{"formula": "Al2NiRu", "sg": "P4/mmm", "xc": "RPBE", "volume of the conventional unit cell (4 atoms) [Å³]": 52.46}
{"formula": "AuTlSe", "sg": "P4/nmm", "xc": "LDA", "volume of the conventional unit cell [Å³]": 136.4, "number of formula units Z": 2}